First-principles data

Task: estimate the HSE06 result for L12 Au<sub>3</sub>Cu (remark: doubtful: the k-mesh, or the interpolation on it, may be too coarse).
Answer: DOS near E<sub>F</sub> (about ±0.2 eV) 0.286 states/eV per atom and mean Fermi speed 9.668 10⁵ m/s

Task: estimate the r²SCAN+rVV10 result for Ca2 Cu3 [P-3m1, trigonal].
Answer: DOS near E<sub>F</sub> (about ±0.2 eV) 0.492 states/eV per atom

Task: estimate the SCAN result for S1 Sb1 Sc1 Te2 [Cm, monoclinic].
Answer: DOS near E<sub>F</sub> (about ±0.2 eV) 0.174 states/eV per atom

Task: estimate the GAM result for Co1 Si2 Zr2 [C2/m, monoclinic] (uniaxial ε_[100] = -3%, ε<sub>⊥</sub> = 0).
Answer: DOS near E<sub>F</sub> (about ±0.2 eV) 0.636 states/eV per atom, E(ε) − E(0) 16.74 meV atom⁻¹ and stress along the uniaxial loading direction (positive for tension) -11.53 GPa

Q: What does r²SCAN give for Al3 Cu4 W1(110) [P4/mmm, tetragonal] (slab thickness = 7.8 Å)?
A: The DOS near E<sub>F</sub> (about ±0.2 eV) is 0.257 states/eV per atom.

Task: estimate the r²SCAN+D4 result for Al1 Bi1 Ga1 N1 [Pmn2<sub>1</sub>, orthorhombic] (+3.6% isotropic strain within the (010) plane).
Answer: DOS near E<sub>F</sub> (about ±0.2 eV) 0.298 states/eV per atom

Q: What does GGA-PBEsol give for ordered SrRu<sub>2</sub>GeAs<sub>0.5</sub>P<sub>0.5</sub> [Amm2, orthorhombic] (+1% isotropic strain within the (100) plane)?
A: The DOS near E<sub>F</sub> (about ±0.2 eV) is 0.448 states/eV per atom, the E(ε) − E(0) is 2.279 meV atom⁻¹ and the mean biaxial stress (tension positive) is 1.952 GPa.

Task: estimate the r²SCAN+rVV10 result for Br6 Na2 Ru1 [R-3, rhombohedral].
Answer: DOS near E<sub>F</sub> (about ±0.2 eV) 0.518 states/eV per atom, near-E<sub>F</sub> spin polarization -100 % and highest spin moment of any atom 1.459 μB

Q: What does GGA-PBEsol give for MoFe2Pt3 [P4/mmm] (-0.8% biaxial strain in the (001) plane)?
A: The DOS near E<sub>F</sub> (about ±0.2 eV) is 0.707 states/eV per atom, the near-E<sub>F</sub> spin polarization is -11.39 %, the highest spin moment of any atom is 2.848 μB and the mean biaxial stress (tension positive) is -3.203 GPa.

Q: What does GGA-PBEsol give for Co2FeNiS6 [R3] (+1.5% uniaxial strain along [0001])?
A: The DOS near E<sub>F</sub> (about ±0.2 eV) is 0.434 states/eV per atom, the E(ε) − E(0) is 1.009 meV atom⁻¹ and the stress along the uniaxial loading direction (positive for tension) is 1.750 GPa.

Q: What does optB88-vdW give for Cr1 Ir3 [Pm-3m, cubic]?
A: The DOS near E<sub>F</sub> (about ±0.2 eV) is 0.745 states/eV per atom, the mean Fermi speed is 5.714 10⁵ m/s, the near-E<sub>F</sub> spin polarization is 40.80 % and the highest spin moment of any atom is 1.839 μB.

Task: estimate the r²SCAN result for Au1 Pt5 V4(110) [P4/mmm, tetragonal] (slab thickness = 3.8 Å).
Answer: DOS near E<sub>F</sub> (about ±0.2 eV) 1.129 states/eV per atom

Task: estimate the r²SCAN result for Ta4W [R-3m].
Answer: DOS near E<sub>F</sub> (about ±0.2 eV) 1.021 states/eV per atom

Task: estimate the HSE06 result for TiNi2 [Cmcm] (remark: doubtful: the average over energy may be far from the value at the Fermi level itself, and can even change the other way).
Answer: DOS near E<sub>F</sub> (about ±0.2 eV) 0.509 states/eV per atom

Task: estimate the vdW-DF2 result for Hf3TiRh2 [P4/mmm].
Answer: DOS near E<sub>F</sub> (about ±0.2 eV) 0.973 states/eV per atom

Q: What does r²SCAN give for Ti [Pm-3n]?
A: The DOS near E<sub>F</sub> (about ±0.2 eV) is 1.437 states/eV per atom, the near-E<sub>F</sub> spin polarization is -32.16 % and the highest spin moment of any atom is 0.764 μB.

Task: estimate the r²SCAN result for La2Mo2C3 [C2/m] (remark: doubtful: the average over energy may be far from the value at the Fermi level itself, and can even change the other way).
Answer: DOS near E<sub>F</sub> (about ±0.2 eV) 0.387 states/eV per atom

Task: estimate the OFR2 result for Co1 Pd3 [R-3m, rhombohedral].
Answer: DOS near E<sub>F</sub> (about ±0.2 eV) 1.001 states/eV per atom, mean Fermi speed 3.715 10⁵ m/s, near-E<sub>F</sub> spin polarization -47.42 % and highest spin moment of any atom 2.059 μB
When Co1 Pd3 (phase not stated) is measured, the ordered moment is 1.92 μB (for Co, neutron diffraction).

Q: What does revTPSS give for ordered SrAuGe<sub>0.5</sub>Si<sub>0.5</sub> [P4mm, tetragonal]?
A: The DOS near E<sub>F</sub> (about ±0.2 eV) is 0.555 states/eV per atom.

Task: estimate the SOGGA result for ordered InSn<sub>0.5</sub>Ge<sub>0.5</sub>S<sub>2</sub> [P2/m, monoclinic].
Answer: DOS near E<sub>F</sub> (about ±0.2 eV) 0.412 states/eV per atom

Q: What does revTPSS give for V<sub>2</sub>AlC MAX phase [P6<sub>3</sub>/mmc, hexagonal] (-2.4% isotropic strain within the (11-20) plane)?
A: The DOS near E<sub>F</sub> (about ±0.2 eV) is 0.528 states/eV per atom.

Task: estimate the vdW-DF result for Cu1 Ni2 Sc3 [P4/mmm, tetragonal].
Answer: DOS near E<sub>F</sub> (about ±0.2 eV) 0.724 states/eV per atom

Task: estimate the rMS-RPBEl result for a slab model of the (001) surface of Al12 Cr1 (approximately 8 Å thick, with Ga on the outermost Al sites) (remark: doubtful).
Answer: DOS near E<sub>F</sub> (about ±0.2 eV) 0.347 states/eV per atom and highest spin moment of any atom 1.657 μB

Task: estimate the TASK result for PtAu [R-3m].
Answer: DOS near E<sub>F</sub> (about ±0.2 eV) 0.490 states/eV per atom and mean Fermi speed 7.512 10⁵ m/s